DFT results

Within r²SCAN, Zr6MnSi2 (P-62m) is found to have a unit cell volume (9 atoms) of 178.0 Å³.
Within r²SCAN+rVV10, K$_{5}$OI$_{2}$Br (Immm) is found to have a unit cell volume of 626.4 Å³ and a number of formula units Z of 2.
Within RPBE+U, CuAlO$_{2}$ (P4mm) is found to have a unit cell volume (4 atoms) of 44.93 Å³.
PbSi5C4Ge2 (P3m1) was studied in HSEsol, where its unit cell volume (12 atoms) equals 172.5 Å³.
Within PET-OMat-S (machine-learned potential), MoMn$_{3}$Zn$_{4}$ (P4/mmm) is found to have a unit cell volume (8 atoms) of 112.8 Å³.
Pd$_{8}$C (Fm$\bar{3}$m) was studied in r²SCAN, where its unit cell volume equals 511.9 Å³, its number of formula units Z equals 4 and its volume per atom equals 14.22 Å³.
Pd5InP (P4/mmm) was studied in r²SCAN, where its unit cell volume (7 atoms) equals 108.5 Å³ and its volume per atom equals 15.50 Å³.
Au2InAlSSe3 (P1) was studied in GGA-PBEsol, where its unit cell volume (8 atoms) equals 192.4 Å³ and its volume per atom equals 24.05 Å³.
2H-NbSe2 (P63/mmc) was studied in r²SCAN+rVV10, where its unit cell volume equals 134.0 Å³, its number of atoms in the cell equals 6 and its volume per atom equals 22.33 Å³.
BaSrNiSbO6 (F-43m) was studied in GGA-PBEsol, where its unit cell volume (Z = 4) equals 493.7 Å³.
alpha-KHF2 (I4/mcm) was studied in GGA-PBEsol, where its unit cell volume (Z = 4) equals 212.3 Å³ and its volume per atom equals 13.27 Å³.
rock-salt SrO was studied in GGA-PBEsol, where its unit cell volume (Z = 4) equals 135.3 Å³.
Within r²SCAN, Cu$_{2}$MgGeO$_{4}$ (C2/m) is found to have a unit cell volume (Z = 2) of 174.6 Å³.
Within rev-vdW-DF2, 2H-WTe$_{2}$ is found to have a unit cell volume (Z = 2) of 159.3 Å³.
Within r²SCAN, Hf$_{6}$IrSb$_{2}$ (P$\bar{6}$2m) is found to have a unit cell volume of 189.6 Å³ and a number of formula units Z of 1.
WNi$_{3}$ (Pm$\bar{3}$n) was studied in HISS, where its unit cell volume (8 atoms) equals 91.83 Å³.